Computed values

Fe3PtPdNi7 (No. 47) ([010], [001] shear strain component = +5.4%) was studied in PBEsol, where its DOS within ~0.4 eV of EF equals 0.950 states/eV per atom, its spin polarisation near the Fermi level equals -60.45 %, its largest single-site spin moment (m_max) equals 2.936 Bohr magnetons, its E_strained − E_unstrained equals 14.47 meV per atom and its tangential stress equals 7.500 GPa.